Task: estimate the r²SCAN result for La2MgO4 (Cmce).
Answer: formation energy -3.44 eV/atom